Computed values

wurtzite MgSe [P6₃mc], (0001)-plane biaxial strain: +2%, cell clamped out of plane by PBEsol+D3(BJ) => strain energy 7.005 meV atom⁻¹, direction-averaged in-plane stress σ_ip (positive for tension) 2.178 GPa
InAlBP₃ [Imm2], (010) surface, thickness t = 7.4 Å by DFT-HSE06 => theoretical lowest direct band-gap energy E_dir 1.234 eV
Fe₃In₂GaO₉ [P6₃/mcm] by r²SCAN+U => maximum local magnetic moment 3.80 μ_B, J_s 0.00 T, magnetic energy difference ΔE = E_other − E_FM (lowest-energy other order) -218 meV per magnetic atom
K3TiCl7 [Cm] by r²SCAN+rVV10 => electron m* (∥ b) 8.1 m_e, electron effective mass in a direction tilted 11 degrees from the a axis 9.4 m_e, electron effective mass at 11° from c* 21 m_e
Sr₂Pt₃Al₈ [P4₂/nmc] by DFT-r2SCAN => V_zz at the Sr nucleus -3.34 ×10²¹ V/m², EFG asymmetry parameter η at the Sr site 0.74, magnitude of e²qQ/h at the Sr site 24.6 MHz, highest Sr NQR frequency 3.91 MHz
C₁₇H₁₁ClO₂ [P2₁] by DFT-HSE06 => theoretical direct gap E_g^dir 3.18 eV, theoretical electronic band gap E_g with SOC included 3.11 eV
Cs₂InCrI₆ [Fm3̄m], (110) surface, thickness t = 8.3 Å by HISS (remark: not the ground state) => max. atomic spin moment m_s 3.394 μ_B
ScTaSi₂O₈ [I4̄m2] by DFT-r2SCAN => bulk modulus K 239 GPa
Y₃AsS₂ [Immm], (100) surface, thickness t = 5.9 Å by DFT-HSE06 => E_vac − E_F 2.76 eV
HfAs₂ [Pnma] by DFT-r2SCAN => CIELAB lightness L* 76, CIELAB a* (+ red, − green) -1, b* value 0.00, C* (CIELAB color) 1
M'-type LuTaO₄, Ta self-interstitial (Taᵢ) by DFT-HSE06 => trap level E_t − E_v (5+/4+) 3.04 eV, trap depth E_c − E_t (5+/4+) 2.71 eV, trap level E_t − E_v (4+/3+) 3.10 eV, trap depth E_c − E_t (4+/3+) 2.65 eV, trap level E_t − E_v (3+/2+) 3.62 eV, trap depth E_c − E_t (3+/2+) 2.13 eV
Y₃TiO₅(OH)₃ [P2₁/m] by DFT-r2SCAN => enthalpy of formation -2.99 eV/atom
amorphous Hf₀.₇₄Si₀.₂₆OxNy (N/(N+O) = 0.11) by r²SCAN+rVV10 (remark: a learned potential made the glass; this method failed its lab check; its conductivities tend to be low) => Allen-Feldman thermal conductivity at 300 K 0.682 W/m·K, thermal diffusivity D at T = 300 K 0.297 mm²/s
brownmillerite-type Ca₂MnFeO₅ by r²SCAN+U => electron effective mass for density of states calculations 1.8 m_e, effective DOS N_c (T = 300 K) 6.1e+19 per cm³, energy separation to the next conduction band of the same spin 0.00 eV, hole effective mass m_h* 6.7 m_e, valence band DOS mass 6.2 m_e, N_V (300 K) 3.8e+20 per cm³
LiMn₂In [Fm3̄m] by DFT-r2SCAN => magnetic moment 0.00 μB/atom
La₆Rh₃Cu [P2₁/m] by DFT-r2SCAN => per-atom electron population of the occupied Cu(3d) states 9.7, mean energy of the filled copper 3d states measured from the Fermi level -3.09 eV
FeIrBr₆ [P3̄1c] by r²SCAN with spin–orbit coupling => m_orb(Fe) for M ∥ c 0.099 μ_B, m_orb(Ir) for M ∥ c 0.033 μ_B, orbital magnetic moment of iron with spins along [1 1̄ 0] 0.102 μ_B, orbital magnetic moment of iridium with spins along [1 1̄ 0] 0.020 μ_B
Pd₆CuSb [P4/mmm] by DFT-r2SCAN => mean interband ε″ (800–2500 nm) 48
SrLa₂Sn₂ [P4/mbm] by DFT-r2SCAN => magnitude of e²qQ/h at the La site 65.7 MHz, highest La NQR frequency 13.6 MHz, V_zz at the Sn nucleus 9.48 ×10²¹ V/m², EFG asymmetry parameter η at the Sn site 0.87
Ti₃RhZn₂ [P4mm] by DFT-r2SCAN => bare plasma frequency ω_pl 2.67 eV, RMS Fermi velocity 2.65 ×10⁵ m/s, ρ_0 × λ 18.9 ×10⁻¹⁶ Ω m², minimum plasma frequency 0.94 eV, Drude plasma energy (maximum over directions) 3.21 eV, product of bulk resistivity and mean free path (ρ_0λ) along the optimal axis 13.2 ×10⁻¹⁶ Ω m²
Li₂Nd₂Ge₃ [Cmcm] by DFT-r2SCAN => R(450 nm) 46 %, R(550 nm) 49 %, R(633 nm) 47 %, R(650 nm) 47 %
C10H26O6P2Sn [P-1], holes by HSE06 with spin–orbit coupling (remark: The holes are so heavy that they may hop rather than move in bands, which the calculation assumes) => absolute Seebeck coefficient S(T = 900 K) at doping level N = 1e+18 cm⁻³ 763 μV/K, absolute Seebeck coefficient S(T = 900 K) at doping level N = 1e+19 cm⁻³ 565 μV/K, absolute Seebeck coefficient S(T = 900 K) at doping level N = 1e+20 cm⁻³ 366 μV/K, absolute Seebeck coefficient S(T = 900 K) at doping level N = 1e+21 cm⁻³ 163 μV/K
wurtzite GaN [P63mc], at 600 K by DFT-r2SCAN => phonon thermal conductivity 100 W/m·K, κ_lat without phonon-isotope scattering 120 W/m·K, lattice thermal conductivity at a grain size of 100 nm 42 W/m·K, lattice contribution to the thermal diffusivity 31 mm²/s, isochoric volumetric heat capacity 3.29 MJ/(m³ K), heat-capacity-weighted relative anharmonic linewidth (% of phonon frequency) 0.44
Rh4SiP [R-3m], As substituting for P, 1 in 4 by DFT-r2SCAN => N(E) within ~0.4 eV of E_F 0.511 states/eV per atom